DFT results

r2SCAN+U predicts that MnGaBr2F in P4/mmm has an electron effective mass in the ab plane of 0.34 m0 and an electron m* (∥ c) of 0.26 m0.
r2SCAN meta-GGA gives TiFeRhAl in F-43m a phonon free energy at 50 K of 47 meV/atom, a phonon free energy at 100 K of 46 meV/atom, a phonon free energy at 200 K of 36 meV/atom, a phonon free energy at 298 K of 17 meV/atom, a phonon free energy at 600 K of -81 meV/atom and a phonon free energy at 1000 K of -271 meV/atom.
r2SCAN meta-GGA gives LiAgGeO2 in Cm a total magnetic moment per atom of 0.0 μB/atom.
r2SCAN meta-GGA gives B20 CoSi in P213 a theoretical density of 6.87 g cm⁻³, a formation energy with respect to competing phases of -104 meV/atom, an atomisation energy per atom of 5.16 eV per atom and a DOS at the Fermi level of 0.14 per eV per atom. When it is measured, the density is 6.65 g/cm³ (cubic).
r2SCAN meta-GGA gives TaMoMn4 in F-43m an enthalpy of formation of 0.0 eV per atom.
HSE06 hybrid DFT predicts that HfRh2Pt in P4/mmm (on the lattice of HfRh2Ni) has a calculated band gap of 0.0 eV.
r2SCAN meta-GGA gives PaSbH2 in R-3m a 6d orbital population per Pa atom (occupied states) of 3.0, a 5f orbital population per Pa atom (occupied states) of 1.7, a Pa 5f-band center vs. VBM (occupied states) of -1.40 eV, a 5s orbital population per Sb atom (occupied states) of 1.4, a Sb 5s-band center vs. VBM (occupied states) of -8.72 eV and a 5p orbital population per Sb atom (occupied states) of 3.2.
r2SCAN+rVV10 gives GaIBr in P1 a splitting of the top two valence bands of 0.22 eV.